DFT results

With AM05, we obtain for a Ta_{Ag} center in tetragonal AgInS2 (substituted fraction x = 1/10) (remark: doubtful: it includes the strain energy of another functional's geometry) an energy of substitution of 2.22 eV.
With DFT-r2SCAN, we obtain for a vanadium atom occupying a scandium lattice site (next to 3 Se) in Co2 Sc7 Se2 [#44] (substituted fraction x = 1/21) an energy of substitution of 1.35 eV.
Calculations on P substituting for In in InBi [P4/nmm] (1 in 16) with PET-OMat-S (machine-learned potential) yield an energy of substitution of 0.80 eV.
With MACE-MPA-0+D3(BJ) (machine-learned potential), we obtain for a Mn_{Ru} center in TiSi2-type RuAl2 (substituted fraction x = 1/16) an energy of substitution of 1.28 eV.
Calculations on W substituting for Nb (site 3 of 5) in Nb2AsP [C2] (1 in 16) with DFT-HSE06 (remark: doubtful: it includes the strain energy of another functional's geometry) yield an energy of substitution of 1.63 eV.
With rMS-RPBEl, we obtain for a Ge_{Sb} center (site 2 of 2) in In2 P1 Sb1 [#1] (substituted fraction x = 1/9) (remark: doubtful: it includes the strain energy of another functional's geometry) an energy of substitution of 0.84 eV.
Calculations on Sn substituting for Ru in B2 RuAl [Pm-3m] (1 in 16) with DFT-r2SCAN yield an energy of substitution of 1.18 eV.
Calculations on Mn substituting for Co in ScCoAl5 [P4/mmm] (1 in 4) with DFT-HSE06 yield an energy of substitution of 2.58 eV.
Calculations on a Mn_{Cr} center in Cr1 N2 W1 [#8] (substituted fraction x = 1/8) with DFT-PBEsol yield an energy of substitution of 0.25 eV.
With DFT (LDA), we obtain for a Ge_{Al} center (site 1 of 3) in Al5 Ga1 N5 P1 [#146] (substituted fraction x = 1/10) (remark: doubtful: it includes the strain energy of another functional's geometry) an energy of substitution of 3.65 eV.
Calculations on a La_{Ba} center (next to 2 Ga and 6 Pt) in Ba3 Ga1 Pt3 [#2] (substituted fraction x = 1/12) with BEEF-vdW (remark: doubtful: it includes the strain energy of another functional's geometry) yield an energy of substitution of -0.42 eV.
Calculations on a Li_{Mg} center in Ga2 Mg1 Se2 Te2 [#5] (substituted fraction x = 1/5) with DFT-HSE06 (remark: doubtful: it includes the strain energy of another functional's geometry) yield an energy of substitution of 1.19 eV.
With DFT-PBEsol, we obtain for a Te_{S} center in Cd1 Hg2 S2 Se1 [#36] (substituted fraction x = 1/12) an energy of substitution of 0.40 eV.
Calculations on Mo substituting for Si in BaSiP2O8 [C2/m] (1 in 4) with vdW-DF2 (remark: doubtful: it includes the strain energy of another functional's geometry) yield an energy of substitution of 2.13 eV.
Calculations on a Ga_{Sn} center in orthorhombic Pd2Sn (substituted fraction x = 1/8) with MS-B86bl (remark: doubtful: it includes the strain energy of another functional's geometry) yield an energy of substitution of -0.24 eV.